Simulation summary

When Fe2Pt2Cu3Ni3 [Pm] is calculated with DFT (PBEsol), the mean distance from Ni to its 12 nearest neighbours is 2.555 Å and the mean distance from Cu to its 12 nearest neighbours is 2.559 Å.